DFT results

With r2SCAN meta-GGA, we obtain for WFe₂Zn(331) surface in Fm-3m a surface energy of 2.58 J/m2.
With r2SCAN+U, we obtain for MgFeCrO₄ in P4₁22 an isochoric specific heat at 298 K of 0.653 J/(g K).